Cs2Hg3S4 (Ibam), at the r2SCAN+rVV10 geometry / r²SCAN+rVV10 with independent particles and HSE06's gap, where absorption reaches 1 per μm / calculated optical bandgap 3.05 eV; vs lab value: band gap 2.81 eV (direct)
RbBa2P5O15 (Pc), on the r2SCAN structure / r²SCAN with independent particles and HSE06's gap, where absorption reaches 1 per μm / calculated optical bandgap 7.98 eV